Simulation summary

orthorhombic KRaP in Pnma, orthorhombic
functional: r²SCAN+rVV10
average Bader charge of K: 0.72 e
average Bader charge of Ra: 1.27 e
average Bader charge of P: -2.00 e